Computed values

compound; space group; functional; result
AlSBr; P3m1, trigonal; rev-vdW-DF2; cell volume V (3 atoms) 65.81 Å³
Ca2BiI; P3m1, trigonal; SCAN; "cell volume 159.7 Å³; number of formula units Z 1"
AgAlO2; I-42d; HSE06; "volume of the conventional unit cell 203.9 Å³; number of atoms in the cell 16"
MgCd3Hg2Te6; P3m1, trigonal; N12; cell volume (Z = 1) 415.9 Å³